First-principles data

EuPr2S4 (space group I-42d) was studied in PBE+U, where its cell volume equals 661.4 Å³ and its number of formula units Z equals 4.
Within GGA-PBEsol, FrLiZnSe2 (space group I-4m2, tetragonal) is found to have a cell volume (10 atoms) of 256.2 Å³ and a volume per atom of 25.62 Å³.
Within GGA-PBEsol, monoclinic Nb6C5 is found to have a cell volume (22 atoms) of 262.9 Å³ and a volume per atom of 11.95 Å³.
Within r2SCAN+rVV10, Na4CuSc2In3ZrS12 (space group P21/m) is found to have a cell volume of 939.3 Å³ and a number of atoms in the cell of 46.